r2SCAN+rVV10 run on Rb2Pd3Se4 (space group Fddd) finished: main component V_zz of the EFG tensor at Rb = -2.62 ×10²¹ V/m², Rb-site field-gradient asymmetry parameter = 0.83, magnitude of the Rb quadrupole coupling constant = 8.45 MHz, frequency of the uppermost Rb NQR line = 4.69 MHz, main component V_zz of the EFG tensor at Se = -2.20 ×10²¹ V/m², Se-site field-gradient asymmetry parameter = 0.94
r²SCAN run on Na2CeBiS4 (space group P2/m) finished: main component V_zz of the EFG tensor at Bi = 2.39 ×10²¹ V/m², Bi-site field-gradient asymmetry parameter = 0.31, magnitude of the Bi quadrupole coupling constant = 24.4 MHz, frequency of the uppermost Bi NQR line = 4.03 MHz
r²SCAN run on cubic Laves phase LaRu2 finished: main component V_zz of the EFG tensor at La = -2.87 ×10²¹ V/m², La-site field-gradient asymmetry parameter = 0.00, magnitude of the La quadrupole coupling constant = 14.3 MHz, frequency of the uppermost La NQR line = 3.06 MHz, main component V_zz of the EFG tensor at Ru = -4.80 ×10²¹ V/m², Ru-site field-gradient asymmetry parameter = 0.26
r2SCAN+rVV10 run on Ca6In2NSe (space group Fm-3m) finished: main component V_zz of the EFG tensor at Ca = -6.41 ×10²¹ V/m², Ca-site field-gradient asymmetry parameter = 0.00, magnitude of the Ca quadrupole coupling constant = 6.32 MHz, frequency of the uppermost Ca NQR line = 1.35 MHz, main component V_zz of the EFG tensor at In = 0.083 ×10²¹ V/m², In-site field-gradient asymmetry parameter = 0.00
r²SCAN run on Ba4SrIn5Sn (space group P-6m2) finished: main component V_zz of the EFG tensor at Sr = -4.13 ×10²¹ V/m², Sr-site field-gradient asymmetry parameter = 0.00, magnitude of the Sr quadrupole coupling constant = 30.4 MHz, frequency of the uppermost Sr NQR line = 5.07 MHz, main component V_zz of the EFG tensor at Sn = -4.15 ×10²¹ V/m², Sn-site field-gradient asymmetry parameter = 0.00
r²SCAN run on ordered Ta0.2Nb0.8Mn (space group P4/mmm) finished: main component V_zz of the EFG tensor at Ta = 0.47 ×10²¹ V/m², Ta-site field-gradient asymmetry parameter = 0.00, magnitude of the Ta quadrupole coupling constant = 36.3 MHz, frequency of the uppermost Ta NQR line = 7.79 MHz
r²SCAN run on Ca3Au4Bi (space group R-3m) finished: main component V_zz of the EFG tensor at Bi = 24.1 ×10²¹ V/m², Bi-site field-gradient asymmetry parameter = 0.00, magnitude of the Bi quadrupole coupling constant = 246 MHz, frequency of the uppermost Bi NQR line = 41.0 MHz
r²SCAN run on RbCr2RhO8 (space group C2/m) finished: main component V_zz of the EFG tensor at Rb = -5.42 ×10²¹ V/m², Rb-site field-gradient asymmetry parameter = 0.23, magnitude of the Rb quadrupole coupling constant = 17.5 MHz, frequency of the uppermost Rb NQR line = 8.82 MHz, main component V_zz of the EFG tensor at Cr = 1.67 ×10²¹ V/m², Cr-site field-gradient asymmetry parameter = 0.43